Calculated properties

At the PET-OMat-S (machine-learned potential) level, RuCoIr6 in P4/mmm shows a volume of the unit cell of 111.9 Å³ and a number of atoms in the cell of 8. At the EAM (force field) level, NiAu in R-3m shows a cell volume (hexagonal axes) of 85.64 Å³ and a number of formula units Z of 3. According to PBE, HfZr in P-6m2 has a cell volume V of 45.98 Å³ and a number of formula units Z of 1. According to r2SCAN, Pb2MgSnS4 in P2/m has a unit cell volume of 191.0 Å³ and a number of formula units Z of 1.